Computed values

PbSnF8 (I-4m2) / HSE06 / calculated least direct gap: 4.18 eV
hexagonal Cl1 Lu1 S1 (No. 186) / HSE06 / calculated least direct gap: 4.80 eV
Lu(OH)Br2 (P-1) / HSE06 / calculated least direct gap: 5.89 eV
Tl4Cu2Fe4O9 (P-1) / r2SCAN+rVV10 / calculated least direct gap: 1.90 eV
monoclinic Br4 I2 Na3 Sc1 (No. 14) / HSE06 / calculated least direct gap: 4.01 eV
M-type LuTaO₄ / HSE06 / calculated least direct gap: 5.90 eV
monoclinic Ac1 Ba1 Cu1 O5 Tl1 (No. 4) / r²SCAN / calculated least direct gap: 1.05 eV
tetragonal Mg1 O6 Sr2 Te1 (No. 87) / HSE06 / calculated least direct gap: 4.58 eV
monoclinic Li₄CrTiO₆ (lithium chromium titanium oxide) (No. 5) / r²SCAN / calculated least direct gap: 0.50 eV
corundum-type In₂O₃ (No. 167) / PBE / calculated least direct gap: 1.05 eV [observed: In2O3 (cubic, Ia-3): band gap 2.8 eV]
orthorhombic Na₃Ca₂TaO₆ (sodium calcium tantalum oxide) (No. 70) / HSE06 / calculated least direct gap: 5.98 eV / calculated band gap with spin-orbit coupling: 5.92 eV
BeP2N4 (I-4) / HSE06 / calculated least direct gap: 5.17 eV / density: 3.33 g/cm³ / energy above competing phases: 109 meV/atom
chalcopyrite CuGaTe₂ (No. 122) / HSE06 / calculated least direct gap: 1.39 eV [observed: band gap 1.23 eV (chalcopyrite)]
ScOsO4 (P2/c) / r²SCAN / calculated least direct gap: 1.18 eV
rhombohedral Al1 Si1 Te3 (No. 148) / HSE06 / calculated least direct gap: 1.95 eV
MgTi(BO3)2 (R-3) / HSE06 / calculated least direct gap: 4.69 eV